Calculated properties

Task: estimate the r2SCAN result for the (001) surface of SrNi2As2 in I4/mmm (no spin).
Answer: work function φ 1.9 eV